With r2SCAN, with polar phonons by Feynman's polaron, we obtain for Li2HfN2 [P-3m1] a mass of the holes' large polaron of 0.796 mₑ.